Calculated properties

Within MACE-MPA-0+D3(BJ) (machine-learned potential), ordered CsRbTe0.5Se0.5 (C2/c) (Imm2 configuration) is found to have an energy relative to the Imma ordering of 0.003 meV atom⁻¹.